crystal & space group & system & method & remark & result \\
\hline
La3AgN3 & P4/mmm & - & DFT (r2SCAN) & - & density of states within about 0.2 eV of the Fermi energy 0.300 states/eV per atom \\
orthorhombic B$_{4}$GaMn$_{2}$W & Pmmm, #47 & - & BEEF-vdW & - & density of states within about 0.2 eV of the Fermi energy 0.427 states/eV per atom; spin polarisation in the vicinity of the Fermi level -16.70 %; maximum spin magnetic moment on a single atom 1.512 Bohr magnetons \\
trigonal As$_{2}$Pd$_{2}$Y & P-3m1, #164 & keeping the YCu$_{2}$As$_{2}$ lattice & LAK & - & density of states within about 0.2 eV of the Fermi energy 0.551 states/eV per atom \\
VTaNbIr & F-43m & - & optB88-vdW & - & density of states within about 0.2 eV of the Fermi energy 0.604 states/eV per atom \\
rhombohedral Ga$_{8}$Pt$_{6}$Si(10-11) slab & R-3, #148 & 11.7-Å-thick slab & r2SCAN+SOC & - & density of states within about 0.2 eV of the Fermi energy 0.294 states/eV per atom \\
orthorhombic ordered HfSi$_{0.5}$Ge$_{0.5}$ & Amm2, #38 & keeping the Ti$_{2}$SiGe lattice & PBEsol+SOC & - & density of states within about 0.2 eV of the Fermi energy 0.197 states/eV per atom \\
monoclinic CNRu$_{2}$W$_{2}$ & Pm, #6 & - & vdW-DF2 & - & density of states within about 0.2 eV of the Fermi energy 0.528 states/eV per atom \\
Y4Rh2Co2BC & I4/mmm & -1.5% uniaxial strain along [001] & TM & - & density of states within about 0.2 eV of the Fermi energy 0.568 states/eV per atom; spin polarisation in the vicinity of the Fermi level -15.35 %; maximum spin magnetic moment on a single atom 0.674 Bohr magnetons \\
tetragonal Ag$_{4}$LaZn$_{2}$ & I4/mmm, #139 & - & WC & - & density of states within about 0.2 eV of the Fermi energy 0.488 states/eV per atom \\
Ti2GaN & R3m & - & DFT (LDA) & - & density of states within about 0.2 eV of the Fermi energy 0.472 states/eV per atom; average band velocity magnitude at E$_{F}$ 3.249 10⁵ m/s \\
Cu6CoNi & P-6m2 & - & DFT (PBEsol) & - & density of states within about 0.2 eV of the Fermi energy 0.575 states/eV per atom; spin polarisation in the vicinity of the Fermi level -27.70 %; maximum spin magnetic moment on a single atom 1.664 Bohr magnetons \\
trigonal NTaV(11-20) slab & P3m1, #156 & 7.5-Å-thick slab & DFT (r2SCAN) & - & density of states within about 0.2 eV of the Fermi energy 0.720 states/eV per atom \\
cubic AuHfLi$_{2}$ & F-43m, #216 & - & DFT (LDA) & - & density of states within about 0.2 eV of the Fermi energy 1.139 states/eV per atom; average band velocity magnitude at E$_{F}$ 1.525 10⁵ m/s \\
Au6In3Sb2 & P21/c & (001) surface, 4.9 Å film & DFT (r2SCAN) & doubtful: the cells may differ in a second way, such as a distortion that only some of them made, so their differences needn't come from the stated change & density of states within about 0.2 eV of the Fermi energy 0.316 states/eV per atom \\
RhNbSe2Te2 & Pm & - & rev-vdW-DF2 & - & density of states within about 0.2 eV of the Fermi energy 0.207 states/eV per atom \\
hexagonal CoSiTi & P-62m, #189 & uniaxially strained by -1.2% along [11-20] & DFT (r2SCAN) & - & density of states within about 0.2 eV of the Fermi energy 0.625 states/eV per atom; strain energy per atom 1.495 meV/atom; uniaxial stress (tension positive) -3.373 GPa \\